DFT results

- Pt2Co3Rh5Ni6 in No. 42: DFT (r2SCAN) magnetization M 1.01 μ_B/atom
- Ni2Ir in No. 63: DFT (r2SCAN) magnetization M 0.85 μ_B/atom
- Cs2PaSnTe4 in No. 10: r²SCAN+rVV10 magnetization M 0.12 μ_B/atom
- Cs2WCl2F4 in No. 12: r²SCAN+U+rVV10 magnetization M 0.00 μ_B/atom
- NaLi2BP2O8 in P-1: r²SCAN+rVV10 magnetization M 0.00 μ_B/atom
- Ca3MnO4 in No. 12: r²SCAN+U magnetization M 0.00 μ_B/atom
- Rb6ZrF12 in R-3: DFT (r2SCAN) magnetization M 0.11 μ_B/atom
- BiTiNbO6 in No. 1: DFT (r2SCAN) magnetization M 0.00 μ_B/atom
- Ca2FeAl2Si4BO16 in No. 2: r²SCAN+U magnetization M 0.19 μ_B/atom
- TiNi6Cu in No. 123: DFT (r2SCAN) magnetization M 0.23 μ_B/atom
- Nb2FeB2 in No. 71: DFT (r2SCAN) magnetization M 0.42 μ_B/atom
- U2TiC2 in No. 12: DFT (r2SCAN) magnetization M 0.12 μ_B/atom